First-principles data

Formula & Space group & Case & Method & Result \\
\hline
Ca5Ga2As6 & Pbam, orthorhombic & - & HSE06 & calculated band gap 0.71 eV \\
CrPoBr & P3m1, trigonal & - & r2SCAN+rVV10 & hole mass (in the ab plane) 0.44 m_e; hole mass (along c) 6.4 m_e \\
BeZnSi2P4 & I-4, tetragonal & holes & HSE06 with spin–orbit coupling & Seebeck coefficient at 600 K (doping 1e+18 per cm³) 653 μV/K; Seebeck coefficient at 600 K (doping 1e+19 per cm³) 455 μV/K; Seebeck coefficient at 600 K (doping 1e+20 per cm³) 262 μV/K; Seebeck coefficient at 600 K (doping 1e+21 per cm³) 100 μV/K \\
SrCu2SiSe4 & I222, orthorhombic & - & GW (G0W0 from HSE06) & calculated smallest direct gap 1.433 eV; median energy of the optical transitions 6.261 eV \\
ThNi2Ge2 & I4/mmm, tetragonal & - & r2SCAN & interband ε2 (3 eV) 9.3; interband ε2 (5 eV) 13 \\
BaInAsO & Pmc21, orthorhombic & - & r2SCAN and r2SCAN+rVV10 & static permittivity 11.1 \\
AgIn4AlSe8 & P-42m, tetragonal & at T = 600 K & r2SCAN+rVV10 & lattice thermal conductivity 0.77 W/(m K); isotopically pure lattice thermal conductivity 0.78 W/(m K); lattice thermal conductivity in 100 nm grains 0.64 W/(m K); lattice thermal diffusivity 0.52 mm²/s; isochoric heat capacity 1.48 MJ/(m³ K); heat capacity weighted anharmonic linewidth percent of frequency 5.6 \\
Mg2Pt5Au & Pbam, orthorhombic & - & r2SCAN & electrons per atom (filled shells, Pt 5d) 9.1; band centre from the Fermi level (filled shells, Pt 5d) -3.08 eV; electrons per atom (filled shells, Au 5d) 9.7; band centre from the Fermi level (filled shells, Au 5d) -4.74 eV \\